Calculated properties

Crystal & Space group & Case & Functional & Remark & Result \\
\hline
Sc$_{2}$SeSBr$_{2}$ & Pmm2 & - & r²SCAN+rVV10 shifted to the HSE06 gap & - & computed energy difference ΔE (absorption onset minus band gap) 0.47 eV; direct absorption onset at α = 10 μm⁻¹ 3.35 eV; coefficient of direct absorption for 589 nm light 0.00 per μm; limiting efficiency of a 0.5-micrometre-thick solar cell based on the direct absorption spectrum 4.5 % \\
C$_{16}$H$_{17}$N & P2$_{1}$ & - & r²SCAN+rVV10 & - & shear modulus 4.3 GPa; E-modulus 11.3 GPa; Poisson's ratio 0.31; ρ 1.20 g/cm3; bulk modulus 9.8 GPa; universal elastic anisotropy index 2.3 \\
CuAg$_{8}$In$_{2}$ & C2/m & - & r²SCAN & - & n(Cu 3d) per atom summed over filled states 9.8; normalized first moment of the occupied Cu 3d projected density of states about E$_{F}$ -2.32 eV; n(Ag 4d) per atom summed over filled states 9.8; normalized first moment of the occupied Ag 4d projected density of states about E$_{F}$ -5.01 eV; n(In 5s) per atom summed over filled states 1.4; normalized first moment of the occupied In 5s projected density of states about E$_{F}$ -5.83 eV \\
ZnPtAsO6 & P-31c & - & r²SCAN & - & formation energy -1.05 eV/atom \\
P-3m1 Ta2C(0001) on P63/mmc BN(0001) & - & - & r²SCAN+rVV10 & - & minimum atom–atom distance between film and substrate 2.24 Å; interface dipole potential step ΔV 1.40 eV \\
ordered K$_{0.5}$Li$_{0.5}$CuBr$_{2}$ & I222 & - & evGW0@r²SCAN & - & computed bandgap 3.99 eV \\
HfPtAu$_{2}$ & Pmmn & - & r²SCAN & - & ħω_p (intraband, unscreened) 4.33 eV; lowest unscreened intraband plasma energy over electric-field directions 3.66 eV; lowest-energy plasmon 12.49 eV; solar absorptance α$_{s}$ (opaque) 48 %; daylight transmittance of a 10 nm film 26 %; width of the energy range where the principal components of Re ε differ in sign 0.00 eV \\
BaYNaTe$_{3}$ & Cmcm & on the lattice of BaYAgTe3 & BLYP & - & computed direct gap E$_{g}$,dir 1.339 eV \\
Zr$_{3}$Sn$_{4}$Sb$_{2}$ & C2 & - & Meep, on r²SCAN & - & 365 nm extinction ratio as a wire-grid polarizer 34.2 dB; 365 nm transmittance as a wire-grid polarizer 66 % \\
ordered Si$_{0.5}$Sn$_{0.5}$ & P-3m1 & -2% uniaxial strain along [11-20] & GGA-PBEsol & - & strain energy 3.584 meV/atom; applied uniaxial stress (σ > 0 for tension) -2.146 GPa \\
Tl5BrCl5 & C2/m & - & r²SCAN+rVV10 & - & volume per atom 32.4 Å³/atom \\
LiNiUSe$_{3}$ & P2$_{1}$/m & - & r²SCAN & - & resistivity–mean free path product along the worst axis 427 ×10⁻¹⁶ Ω m²; spin polarization P of the electric current 56 % \\
PuCo2 & Fd-3m & - & r²SCAN & doubtful: the cell isn't fully relaxed & near-Fermi-level density of states (DOS, window half-width ≈ 0.2 eV) 1.855 states/eV per atom; spin polarization ratio near the Fermi energy 62.97 %; largest single-site spin moment (m$_{max}$) 4.505 μ_B \\
BaMg$_{2}$V$_{2}$O$_{8}$ & R-3 & - & r²SCAN & - & average electron effective mass 7.20 m₀ \\
cubic InAs(100) with a tetragonal MgSiAs$_{2}$(101) overlayer & - & - & r²SCAN+rVV10 with HSE06 band edges & - & valence-band edge of MgSiAs$_{2}$ above that of InAs -0.471 eV; conduction-band edge of MgSiAs$_{2}$ above that of InAs 0.995 eV \\
RuSb/Si(110) & - & - & r²SCAN with HSE06 band edges & this method failed its lab check & Schottky barrier height for electrons 0.46 eV; Schottky barrier height for holes 0.66 eV \\
Co$_{4}$Ta$_{2}$O$_{9}$ & P-3c1 & - & HSE & - & ε$_{∞}$ 4.49; optical index n 2.12; birefringence 0.075; sub-bandgap reflectance 0.129; optical polarizability 21.1 Å³ per formula unit \\
LaRhTeO$_{6}$ & P-31c & - & r²SCAN & - & bulk elastic modulus 149 GPa \\
CaNiSiGe$_{2}$ & I4mm & - & PET-OMat-S (machine-learned potential) & - & bulk elastic modulus 84 GPa \\
ordered Mg$_{0.25}$Cd$_{0.75}$O & P-43m & V$_{O}$ & HSE & further charges may be stable & transition level ε(+2/0) measured from the VBM 1.33 eV; transition level ε(+2/0) measured down from the CBM 0.50 eV \\
Ti3Ni4Bi2Sb2 & I-42m & - & r²SCAN & - & highest LO frequency of the IR-active modes 290 cm⁻¹ \\
FrZnCrF6 & Imma & - & r²SCAN+U & - & energy above the ground-state hull 0.0 meV/atom; ρ 5.37 g/cm3; formation energy per atom including spin-orbit coupling -2.964 eV/atom \\
Sr3Ga2O6 & I4/mmm & Ga on Sr's site, site 2a at 0 0 0 & r²SCAN with HSE06 band edges & - & transition level ε(+1/0) measured from the VBM 2.83 eV; transition level ε(+1/0) measured down from the CBM 0.02 eV \\
ordered Ta$_{1.5}$Nb$_{1.5}$W$_{2}$Mo$_{2}$ & Cmmm & - & SOGGA & - & near-Fermi-level density of states (DOS, window half-width ≈ 0.4 eV) 0.638 states/eV per atom \\